{"formula": "C4H5AsO4S", "sg": "P-1, #2", "xc": "rVV10", "arithmetic mean of the Voigt and Reuss shear moduli [GPa]": 4.79, "isotropic Young's modulus in the Voigt–Reuss–Hill (VRH) scheme [GPa]": 12.75, "Poisson's ratio ν_H in the Hill approximation": 0.332, "directionally averaged hole effective mass (harmonic mean) [mₑ]": 1.922}
{"formula": "Ca3CrN4", "sg": "Pbca, #61", "xc": "r2SCAN", "volume [Å^3/atom]": 14.6}
{"formula": "AuGaCr4S8", "sg": "F-43m", "case": "at 300 K", "xc": "r2SCAN", "median mean free path of heat-carrying phonons [nm]": 22, "median velocity of the phonons responsible for heat conduction [km s⁻¹]": 2.5, "median τ_ph (heat carriers) [ps]": 10}
{"formula": "HfZr2", "sg": "P6/mmm, #191", "xc": "r2SCAN", "magnetic moment [μB/atom]": 0.00}
{"formula": "MgPd4Zn2Ge", "sg": "P4/mmm, #123", "xc": "r2SCAN", "volume [Å^3/atom]": 14.6}
{"formula": "Ga2Al5P4As3", "sg": "R3m, #160", "xc": "PET-MAD-S 1.6 (machine-learned potential)", "bulk elastic modulus [GPa]": 74}
{"formula": "Sr2GaSi2", "sg": "C2/m, #12", "xc": "r2SCAN", "heat of formation [eV/atom]": -0.48}
{"formula": "Bi6CoO8(SO4)2", "sg": "C2, #5", "xc": "r2SCAN+U", "first-order pressure coefficient of the electronic gap [meV/GPa]": -33.5, "computed dE_g/d ln V [eV]": 1.69, "computed rate of change of the minimum vertical gap with the natural logarithm of volume [eV]": 2.11, "logarithmic derivative of the magnetic moment with respect to volume": -0.01, "bulk modulus [GPa]": 50.3}